{"compound": "Ruddlesden-Popper SnSr2O4", "space_group": "I4/mmm", "system": "strontium-site vacancy (V_Sr), in the growth that favours it most", "method": "r²SCAN with HSE06 band edges", "defect formation enthalpy with the Fermi energy at midgap [eV]": 1.48}
{"compound": "K2SO4", "space_group": "Pnma", "method": "r2SCAN", "B0 [GPa]": 35}
{"compound": "K2ZnN4H8", "space_group": "P-1", "method": "r2SCAN", "pressure coefficient of the band gap dE_g/dP [meV/GPa]": 138, "theoretical slope of Eg versus the natural logarithm of volume [eV]": -2.36, "theoretical change in the smallest direct energy gap per unit volumetric strain [eV]": -2.36, "hydrostatic bulk modulus [GPa]": 17.1}
{"compound": "CdCa3Br6Cl2", "space_group": "C2/m", "method": "r²SCAN+rVV10", "dNN(Ca–Cl) [Å]": 2.75, "dNN(Cd–Br) [Å]": 2.76}
{"compound": "MoZn3", "space_group": "Cmmm", "method": "r2SCAN", "CIELAB lightness L*": 76, "CIELAB a*": 1, "yellowness (b*)": 0.00, "CIELAB chroma C*": 1}
{"compound": "amorphous Ti59Pb41 oxide", "method": "r²SCAN+rVV10", "remark": "a learned potential made the glass", "mass density (ρ) [g/cm3]": 6.13}
{"compound": "Nb4FeMnO12", "space_group": "P2_1", "method": "r²SCAN+U", "⟨V_Bader⟩(Mn) [Å³]": 9.6, "⟨V_Bader⟩(Fe) [Å³]": 9.5, "⟨V_Bader⟩(Nb) [Å³]": 9.3, "⟨V_Bader⟩(O) [Å³]": 12.8}
{"compound": "MoMgCa2N4", "space_group": "Pmn2_1", "method": "r2SCAN", "principal component of the electric field gradient at the calcium site [×10²¹ V/m²]": -2.74, "Ca-site field-gradient asymmetry parameter": 0.23, "Ca NQCC (absolute value) [MHz]": 2.70, "highest Ca NQR frequency [MHz]": 0.576, "principal component of the electric field gradient at the magnesium site [×10²¹ V/m²]": 0.58, "Mg-site field-gradient asymmetry parameter": 0.88}